DFT results

Within DFT-r2SCAN, Ti2As (I4/mmm) is found to have a cell volume (12 atoms) of 190.7 Å³.

Within MACE-MPA-0 (machine-learned potential), Pb4PdPtBa2 (Amm2) is found to have a cell volume of 472.9 Å³, a number of formula units Z of 2 and a volume per atom of 29.56 Å³.

Within r2SCAN+U, MnRbP2O7 (P2_1/c) is found to have a cell volume of 604.1 Å³ and a number of formula units Z of 4.

BaAs2O4 (R-3m) was studied in SevenNet-0+D3(BJ) (machine-learned potential), where its cell volume (hexagonal axes) equals 364.8 Å³, its number of atoms in the cell equals 21 and its volume per atom equals 17.37 Å³.

Within DFT-r2SCAN, Mo5Ge3 (I4/mcm) is found to have a cell volume of 480.6 Å³ and a number of formula units Z of 4.

Within DFT (LDA), open-framework Si (Si24) (Cmcm) is found to have a cell volume (24 atoms) of 506.4 Å³.

ScO2H2Br (Pcca) was studied in r2SCAN+rVV10, where its cell volume (24 atoms) equals 338.2 Å³ and its volume per atom equals 14.09 Å³.

CoRuMo (P6_3/mmc) was studied in MACE-MPA-0 (machine-learned potential), where its cell volume equals 79.71 Å³, its number of formula units Z equals 2 and its volume per atom equals 13.29 Å³.

Bi4NiCe2 (P-4m2) was studied in r2SCAN+rVV10, where its cell volume (7 atoms) equals 195.9 Å³.

Within SevenNet-0+D3(BJ) (machine-learned potential), ordered Ta0.5Nb0.5N (Pc) is found to have a cell volume of 86.33 Å³, a number of atoms in the cell of 8 and a volume per atom of 10.79 Å³.

KB2NbO6 (R-3) was studied in DFT-PBEsol, where its cell volume (hexagonal axes) equals 376.9 Å³ and its number of formula units Z equals 3.

Within DFT-r2SCAN, SnYLa2O (P4/mmm) is found to have a cell volume (5 atoms) of 123.7 Å³ and a volume per atom of 24.73 Å³.

Within PET-OMAD-S (machine-learned potential), Sn2Mg2Sr (P4/nmm) is found to have a cell volume (10 atoms) of 273.2 Å³.

Al2Ga4O9 (C2/m) was studied in DFT-HSE06, where its cell volume (Z = 4) equals 604.2 Å³.

Within DFT-PBE, bcc tantalum is found to have a cell volume of 36.52 Å³ and a number of atoms in the cell of 2.

Within DFT-PBEsol, Al3BP3As (Pmm2) is found to have a cell volume (8 atoms) of 147.7 Å³ and a volume per atom of 18.46 Å³.

AlSc3N4 (C2/m) was studied in DFT-PBE, where its cell volume equals 173.1 Å³ and its number of formula units Z equals 2.

CuNiBa2Sb2 (P-6m2) was studied in r2SCAN+rVV10, where its cell volume (6 atoms) equals 169.1 Å³.

Within r2SCAN+rVV10, MoWSe2S2 (P-6m2) is found to have a cell volume of 115.9 Å³ and a number of formula units Z of 1.

Cu2ZnO4 (I41/a) was studied in DFT-PBEsol, where its cell volume equals 285.1 Å³ and its number of formula units Z equals 4.

Within DFT (LDA), RuNb2 (I4/mmm) is found to have a cell volume (Z = 2) of 96.39 Å³.

Within DFT-r2SCAN, PbNa2GeTe3Se (Cm) is found to have a cell volume of 486.5 Å³ and a number of atoms in the cell of 16.

Within DFT (LDA), Si2Te3 (P-31m) is found to have a cell volume (10 atoms) of 265.2 Å³ and a volume per atom of 26.52 Å³.

Within DFT-r2SCAN, Ti2Ni (Fd-3m) is found to have a cell volume (96 atoms) of 1425 Å³.